formula  functional  remark  result
non-crystalline Ge41Si25Se29S5 (at.%)  r2SCAN meta-GGA  a learned potential made the glass  static k value 14.775
non-crystalline (B2O3)0.4(Al2O3)0.2(ZnO)0.4  r2SCAN meta-GGA  a learned potential made the glass  static k value 6.685
non-crystalline (Al2O3)0.463(SiO2)0.374(Y2O3)0.163  r2SCAN meta-GGA  a learned potential made the glass  static k value 8.542
amorphous Sn0.55In0.24Hf0.14Zn0.07Ox  r2SCAN meta-GGA  a learned potential made the glass  static k value 14.474
non-crystalline (Al2O3)0.276(SiO2)0.507(La2O3)0.216  r2SCAN meta-GGA  a learned potential made the glass  static k value 11.242
non-crystalline (SiO2)0.78(MgO)0.22  r2SCAN meta-GGA  a learned potential made the glass  static k value 4.682
non-crystalline (Al2O3)0.259(TiO2)0.519(La2O3)0.222  r2SCAN meta-GGA  a learned potential made the glass  static k value 18.170
non-crystalline Ge19Te47Se34 (at.%)  r2SCAN+rVV10  a learned potential made the glass  ε_static 26.7
non-crystalline Sb42Se58 (at.%)  r2SCAN meta-GGA  a learned potential made the glass  static k value 28.912
non-crystalline Si67H33 (ρ = 1.901 g/cm³)  r2SCAN meta-GGA  a learned potential made the glass  static k value 10.603
non-crystalline (HfO2)0.969(La2O3)0.031  r2SCAN meta-GGA  a learned potential made the glass  static k value 18.562
amorphous B56Al44 oxide  r2SCAN meta-GGA  a learned potential made the glass  static k value 5.604
non-crystalline Si0.28Sr0.26Al0.23Zr0.23O0.746N0.586  r2SCAN meta-GGA  a learned potential made the glass  static k value 12.7
non-crystalline (ZrO2)0.78(Al2O3)0.22  r2SCAN meta-GGA  a learned potential made the glass  static k value 18.254
amorphous In74Si26 oxide  r2SCAN meta-GGA  a learned potential made the glass  static k value 12.877
non-crystalline (SiO2)0.69(Na2O)0.149(TiO2)0.161  r2SCAN meta-GGA  a learned potential made the glass  static k value 6.405
non-crystalline (In2O3)0.508(Al2O3)0.186(SnO2)0.305  r2SCAN meta-GGA  a learned potential made the glass  static k value 15.107